{"formula": "BaAg₂Sn₂", "sg": "I4/mmm, no. 139", "xc": "r2SCAN", "Vzz at the Ba nucleus [×10²¹ V/m²]": 2.09, "electric field gradient asymmetry η at the barium nucleus": 0.00, "Ba NQCC (absolute value) [MHz]": 11.9, "highest Ba NQR frequency [MHz]": 5.97, "Vzz at the Ag nucleus [×10²¹ V/m²]": -0.95, "electric field gradient asymmetry η at the silver nucleus": 0.00}
{"formula": "Pd2Si", "sg": "P4/nmm", "xc": "r2SCAN", "Vzz at the Si nucleus [×10²¹ V/m²]": -2.81, "electric field gradient asymmetry η at the silicon nucleus": 0.00}
{"formula": "NbCo₂Cu", "sg": "P4/mmm, no. 123", "xc": "r2SCAN", "Vzz at the Nb nucleus [×10²¹ V/m²]": 1.49, "electric field gradient asymmetry η at the niobium nucleus": 0.00, "Nb NQCC (absolute value) [MHz]": 11.6, "highest Nb NQR frequency [MHz]": 1.93, "Vzz at the Co nucleus [×10²¹ V/m²]": -2.71, "electric field gradient asymmetry η at the cobalt nucleus": 0.08}
{"formula": "SrMg₉Zn₃", "sg": "C2/m, no. 12", "xc": "r2SCAN", "Vzz at the Sr nucleus [×10²¹ V/m²]": -1.49, "electric field gradient asymmetry η at the strontium nucleus": 0.22, "Sr NQCC (absolute value) [MHz]": 11.0, "highest Sr NQR frequency [MHz]": 1.82}
{"formula": "Cs₅InCl₆", "sg": "C2/m, no. 12", "xc": "r2SCAN+rVV10", "Vzz at the In nucleus [×10²¹ V/m²]": 0.196, "electric field gradient asymmetry η at the indium nucleus": 0.52, "In NQCC (absolute value) [MHz]": 3.65, "highest In NQR frequency [MHz]": 0.595}
{"formula": "TiNiGa", "sg": "P-62m, no. 189", "xc": "r2SCAN", "Vzz at the Ti nucleus [×10²¹ V/m²]": 1.77, "electric field gradient asymmetry η at the titanium nucleus": 0.96, "Ti NQCC (absolute value) [MHz]": 10.6, "highest Ti NQR frequency [MHz]": 2.04, "Vzz at the Ga nucleus [×10²¹ V/m²]": 4.61, "electric field gradient asymmetry η at the gallium nucleus": 0.24}
{"formula": "ZrCu₅Al₇", "sg": "Imm2, no. 44", "xc": "r2SCAN", "Vzz at the Zr nucleus [×10²¹ V/m²]": -1.85, "electric field gradient asymmetry η at the zirconium nucleus": 0.13, "Zr NQCC (absolute value) [MHz]": 7.88, "highest Zr NQR frequency [MHz]": 2.35}
{"formula": "(H₃O)ClO₄", "sg": "P2₁/c, no. 14", "xc": "r2SCAN+rVV10", "Vzz at the Cl nucleus [×10²¹ V/m²]": -1.12, "electric field gradient asymmetry η at the chlorine nucleus": 0.49, "Cl NQCC (absolute value) [MHz]": 2.20, "highest Cl NQR frequency [MHz]": 1.15}
{"formula": "CsLiLa₂Te₄", "sg": "Cmcm, no. 63", "xc": "r2SCAN+rVV10", "Vzz at the Cs nucleus [×10²¹ V/m²]": -2.09, "electric field gradient asymmetry η at the cesium nucleus": 0.78, "Cs NQCC (absolute value) [MHz]": 0.174, "highest Cs NQR frequency [MHz]": 0.035, "Vzz at the Li nucleus [×10²¹ V/m²]": -0.053, "electric field gradient asymmetry η at the lithium nucleus": 0.08}
{"formula": "La2CdCoO6", "sg": "R-3", "xc": "r2SCAN+U", "Vzz at the La nucleus [×10²¹ V/m²]": 12.6, "electric field gradient asymmetry η at the lanthanum nucleus": 0.00, "La NQCC (absolute value) [MHz]": 62.6, "highest La NQR frequency [MHz]": 13.4, "Vzz at the Cd nucleus [×10²¹ V/m²]": 4.63, "electric field gradient asymmetry η at the cadmium nucleus": 0.00}
{"formula": "ScMnB₄", "sg": "P6/mmm, no. 191", "xc": "r2SCAN", "Vzz at the Sc nucleus [×10²¹ V/m²]": 1.40, "electric field gradient asymmetry η at the scandium nucleus": 0.00, "Sc NQCC (absolute value) [MHz]": 7.46, "highest Sc NQR frequency [MHz]": 1.60, "Vzz at the Mn nucleus [×10²¹ V/m²]": 1.48, "electric field gradient asymmetry η at the manganese nucleus": 0.00}
{"formula": "HfRu₄Zn₂Ge", "sg": "P4/mmm, no. 123", "xc": "r2SCAN", "Vzz at the Hf nucleus [×10²¹ V/m²]": -0.19, "electric field gradient asymmetry η at the hafnium nucleus": 0.00, "Hf NQCC (absolute value) [MHz]": 15.6, "highest Hf NQR frequency [MHz]": 3.35, "Vzz at the Ru nucleus [×10²¹ V/m²]": -2.09, "electric field gradient asymmetry η at the ruthenium nucleus": 0.42}
{"formula": "Sr₂NiPt₄Ge₃", "sg": "P-4m2, no. 115", "xc": "r2SCAN", "Vzz at the Sr nucleus [×10²¹ V/m²]": 0.79, "electric field gradient asymmetry η at the strontium nucleus": 0.63, "Sr NQCC (absolute value) [MHz]": 5.85, "highest Sr NQR frequency [MHz]": 0.943, "Vzz at the Ni nucleus [×10²¹ V/m²]": 1.88, "electric field gradient asymmetry η at the nickel nucleus": 0.74}
{"formula": "Zr₅Fe₄Zn", "sg": "P4/mmm, no. 123", "xc": "r2SCAN", "Vzz at the Zn nucleus [×10²¹ V/m²]": 0.10, "electric field gradient asymmetry η at the zinc nucleus": 0.00, "Zn NQCC (absolute value) [MHz]": 0.290, "highest Zn NQR frequency [MHz]": 0.087}
{"formula": "Ba₂PbUS₆", "sg": "C2/m, no. 12", "xc": "r2SCAN+rVV10", "Vzz at the Ba nucleus [×10²¹ V/m²]": -6.39, "electric field gradient asymmetry η at the barium nucleus": 0.77, "Ba NQCC (absolute value) [MHz]": 36.4, "highest Ba NQR frequency [MHz]": 19.9, "Vzz at the Pb nucleus [×10²¹ V/m²]": 3.41, "electric field gradient asymmetry η at the lead nucleus": 0.78}
{"formula": "Sc₄Mg", "sg": "I4/mmm, no. 139", "xc": "r2SCAN", "Vzz at the Mg nucleus [×10²¹ V/m²]": -0.43, "electric field gradient asymmetry η at the magnesium nucleus": 0.00, "Mg NQCC (absolute value) [MHz]": 2.08, "highest Mg NQR frequency [MHz]": 0.625}